Computed values

According to r²SCAN+rVV10, trigonal zirconium iron phosphide (Zr2FeP2) (#164) has a unit cell volume (Z = 2) of 160.5 Å³. According to r²SCAN+rVV10, monoclinic iron nickel antimonide (Fe3Ni3Sb4) (#6) has a conventional cell volume of 1310 Å³ and a number of formula units Z of 8. At the DFT-PBEsol level, hexagonal zirconium gold gallium nitride (Zr4AuGaN2) (#187) shows a unit cell volume of 127.3 Å³ and a number of formula units Z of 1. At the DFT-PBEsol level, rhombohedral lithium tantalum vanadium oxide (Li2TaVO6) (#148) shows a volume of the conventional unit cell (hexagonal axes, 30 atoms) of 295.3 Å³.